Computed values

With r2SCAN, we obtain for AlAu₃Ca₂Zn₄ (P-4m2) a ρλ along the worst axis of 22.9 ×10⁻¹⁶ Ω m². Calculations on Y2Ti2O5Se2 (I4/mmm) with HSE06 with spin–orbit coupling yield an undoped a-axis Seebeck coefficient at 900 K of -110 μV/K and a thermoelectric power of the undoped crystal parallel to the c axis at 900 K of 951 μV/K.